1. SrCa$_{2}$Sn$_{9}$ (space group P4/mmm, no. 123): r²SCAN mean interband ε″ (800–2500 nm) 92
2. Ta$_{4}$Hf$_{3}$NbC$_{4}$ (space group P1, no. 1): SevenNet-l3i5 (machine-learned potential) Hill-averaged shear modulus G$_{H}$ 81.58 GPa, Hill-averaged Young's modulus 215.9 GPa, max. Γ phonon freq. (computed cell) 673.1 cm-1, ΔH$_{mix}$ relative to TaNbC (C2/m) and TaHfC (C2/m) -0.983 meV atom⁻¹, Poisson's ratio (Voigt–Reuss–Hill average) 0.323, polycrystalline longitudinal sound velocity 4.902 km/s
3. Sc4Zr2N3S3 (space group C2/c): r²SCAN density of states at the Fermi energy 0.26 per eV per atom
4. layered monoclinic germanium(IV) sulfide, holes: HSE S at carrier concentration 1e+18 cm⁻³ and T = 600 K 698 μV K⁻¹, S at carrier concentration 1e+19 cm⁻³ and T = 600 K 500 μV K⁻¹, S at carrier concentration 1e+20 cm⁻³ and T = 600 K 303 μV K⁻¹